Compound  Symmetry  Functional  Result
Al8Te2Se3S3  P3m1  MACE-MPA-0+D3(BJ) (machine-learned potential)  unit cell volume (16 atoms) 399.1 Å³; volume per atom 24.94 Å³
Si2GeSn  P3m1  DFT-PBE  unit cell volume 99.78 Å³; number of formula units Z 1
NaBiSe2  R3m  rSCAN  unit cell volume (hexagonal axes) 329.7 Å³; number of formula units Z 3
LaGaTeSe  Pmc21  HISS  unit cell volume 214.1 Å³; number of atoms in the cell 8
Sr2ScNbO6  R-3  vdW-DF3-opt2  unit cell volume (hexagonal axes) 393.1 Å³; number of atoms in the cell 30
BaDyCo4O7  Cmc21  r2SCAN+U  unit cell volume 713.4 Å³; number of atoms in the cell 52; volume per atom 13.72 Å³
NbZr2O6  Immm  SevenNet-0 (machine-learned potential)  unit cell volume (Z = 2) 199.9 Å³; volume per atom 11.10 Å³
Fe4Co3Pt  Cmmm  EAM (force field)  unit cell volume 183.0 Å³; number of formula units Z 2